Computed values

Crystal & Symmetry & Method & Remark & Result \\
\hline
Zn3WO5 & P1 & r²SCAN & - & cell volume V (54 atoms) 637.7 Å³; volume per atom 11.81 Å³ \\
CrRh2Pt & C2/m & GAM & doubtful & unit cell volume (Z = 2) 116.1 Å³ \\